r2SCAN+rVV10 run on half-Heusler LiCdSb finished: Bader partial charge averaged over Li sites = 0.88 e, Bader partial charge averaged over Cd sites = 0.28 e, Bader partial charge averaged over Sb sites = -1.16 e
r2SCAN+U run on AgMnF6 [P-1] finished: Bader partial charge averaged over Ag sites = 1.37 e, Bader partial charge averaged over Mn sites = 2.27 e, Bader partial charge averaged over F sites = -0.61 e
r2SCAN+rVV10 run on Cs3NdTm2Se6 [C2/m] finished: Bader partial charge averaged over Cs sites = 0.77 e, Bader partial charge averaged over Nd sites = 1.89 e, Bader partial charge averaged over Tm sites = 1.92 e, Bader partial charge averaged over Se sites = -1.34 e
r2SCAN meta-GGA run on Co2MnAl [P4/mmm] finished: Bader partial charge averaged over Co sites = -1.21 e, Bader partial charge averaged over Mn sites = 0.44 e, Bader partial charge averaged over Al sites = 1.98 e